Computed values

P2S8 [C2/c]
functional: r2SCAN+D4
unit cell volume: 970.0 Å³
number of formula units Z: 4

Y2Hf3N4 [P-3m1]
functional: r²SCAN
unit cell volume (Z = 1): 127.0 Å³

PbTiO2Se [Pmm2]
functional: SevenNet-0 (machine-learned potential)
unit cell volume (Z = 1): 92.11 Å³
volume per atom: 18.42 Å³

BiSbSeTe2 [Imm2]
functional: GGA-PBEsol
unit cell volume (Z = 4): 594.5 Å³

lanthanum yttrium oxide (LaYO3) [Cm]
functional: r²SCAN
unit cell volume (30 atoms): 461.4 Å³
volume per atom: 15.38 Å³

SrLiIn4Pd2 [Immm]
functional: HSE
unit cell volume (16 atoms): 358.4 Å³
volume per atom: 22.40 Å³

hexagonal MnCoGe [P63/mmc]
functional: HSEsol
unit cell volume: 76.21 Å³
number of formula units Z: 2

Hg6SSe2Te3 [P3m1]
functional: r²SCAN
unit cell volume: 383.5 Å³
number of atoms in the cell: 12
volume per atom: 31.96 Å³